Compound & Space group & System & Method & Remark & Result \\
\hline
Yb2FeS4 & I41/amd & Cu substituting for Fe, 1 in 4 & r²SCAN & 4f moments left out & DOS within ~0.4 eV of EF 0.238 states/eV per atom; spin polarization near the Fermi level -77.36 %; M_tot per cell 13 μB; largest atomic spin magnetic moment 3.508 μB \\
Li2FeSiO4 & P21/c & - & r²SCAN+U & - & rms displacement u_rms of Li along [100] at T = 298 K 0.100 Å; rms displacement of Li along the b axis at 298 K 0.109 Å; square root of the c-axis mean-square displacement (MSD) of Li at 298 K 0.099 Å; rms displacement u_rms of Fe along [100] at T = 298 K 0.085 Å; rms displacement of Fe along the b axis at 298 K 0.095 Å; square root of the c-axis mean-square displacement (MSD) of Fe at 298 K 0.094 Å \\
As2Ir2K & I4/mmm & - & r²SCAN & - & dNN(Ir–As) 2.44 Å; dNN(K–As) 3.45 Å \\
GaLa4SeTe2 & P2/m & - & r²SCAN+rVV10 & - & stiffness matrix element C46 21.5 GPa \\
AuF6Mn & C2/c & - & r²SCAN+U & - & maximum sphere-projected spin moment 2.58 μB; min E(other magnetic orders) − min E(altermagnetic orders) -1.8 meV per magnetic atom \\
NSc2Sn & R-3m & - & r²SCAN & - & optical reflectivity R at 450 nm 45 %; optical reflectivity R at 550 nm 52 %; optical reflectivity R at 633 nm 53 %; optical reflectivity R at 650 nm 53 % \\
HHgNO4 & P21/c & Hg_{i} defect & r²SCAN+rVV10 with HSE06 band edges & further charges may be stable & zero-phonon line energy E_ZPL for capture of a hole by the defect with charge 0 2.00 eV; reorganization energy for hole capture by the q = 0 defect 0.97 eV; average phonon energy ⟨ħω⟩ for hole trapping at a defect of charge 0 49 meV; classical activation energy for non-radiative capture of a hole by the defect with charge 0 0.27 eV; luminescence band maximum for radiative capture of a hole by the defect with charge 0 1.03 eV; emission FWHM at 300 K for hole capture in charge state 0 0.60 eV \\
C18H10Br2O2S2 & P21/c & - & r²SCAN+D3(BJ)-ATM & - & calculated bandgap energy 1.30 eV \\
Tl2Ag2HfTe4 & C2/m & - & r²SCAN shifted to the HSE06 gap with spin–orbit coupling & - & RI at 589 nm (vibration direction 21° from a) 4.15; index of refraction for b-polarized light (589 nm) 4.16; index of refraction at 589 nm for light polarized 43° from the c-axis 4.53 \\
B2K3NaO6 & P-3m1 & - & r²SCAN shifted to the HSE06 gap & - & calculated absorption edge offset above Eg 0.16 eV; lowest photon energy with direct absorption coefficient α_dir ≥ 10 μm⁻¹ 2.10 eV; maximum theoretical PV efficiency for a 0.5-micrometer-thick absorber (direct absorption only) 17.8 % \\
Ga6Mg2Pd & C2/m & - & r²SCAN & - & dNN(Pd–Ga) 2.60 Å; dNN(Mg–Ga) 3.02 Å \\
paraelectric SbSI & Pnma & at 300 K & r²SCAN+rVV10 & - & κL 1.5 W/(m·K); lattice thermal conductivity κl in the absence of isotopic disorder 1.5 W/(m·K); κL at 100 nm grain size 1.3 W/(m·K); lattice thermal diffusivity 1.1 mm²/s; volumetric heat capacity at constant volume 1.31 MJ/(m³ K); anharmonic phonon line width in % of frequency (heat-capacity-weighted average) 3.3 \\